Simulation summary

r2SCAN+D4 run on monoclinic Po2 Se6 Te1 in No. 12 finished: unit cell volume = 531.0 Å³, number of formula units Z = 2, volume per atom = 29.50 Å³
r2SCANh run on MgInGaO4 in R3m finished: unit cell volume (hexagonal axes) = 241.5 Å³, number of atoms in the cell = 21
r2SCAN meta-GGA run on orthorhombic Al1 As1 S1 Zn1 in No. 25 finished: unit cell volume = 84.88 Å³, number of formula units Z = 1
GGA-PBEsol run on tetragonal Al2 As1 Sb1 in No. 123 finished: unit cell volume = 83.24 Å³, number of atoms in the cell = 4
GGA-PBEsol run on cubic Li1 Rh1 Sb1 Y1 in No. 216 finished: unit cell volume (Z = 4) = 282.4 Å³, volume per atom = 17.65 Å³
r2SCAN+rVV10 run on D024 HfPd3 in P63/mmc finished: unit cell volume (16 atoms) = 249.4 Å³
PET-OMat-S (machine-learned potential) run on Cr2AlAs in P21 finished: unit cell volume (8 atoms) = 111.1 Å³
OFR2 run on cubic Al1 Ir1 Mo6 in No. 200 finished: unit cell volume = 120.7 Å³, number of atoms in the cell = 8, volume per atom = 15.09 Å³
r2SCAN meta-GGA run on cubic Bi1 Mg3 N1 in No. 221 finished: unit cell volume (5 atoms) = 84.95 Å³
r2SCAN meta-GGA run on ZrAl3-type MnPd₃ finished: unit cell volume = 238.1 Å³, number of formula units Z = 4, volume per atom = 14.88 Å³
r2SCAN meta-GGA run on hexagonal Fr3 S1 Te1 in No. 174 finished: unit cell volume (Z = 2) = 495.2 Å³, volume per atom = 49.52 Å³
GGA-PBEsol run on rhombohedral Bi2 Ca1 O6 Zr1 in No. 148 finished: unit cell volume (hexagonal axes, Z = 3) = 452.7 Å³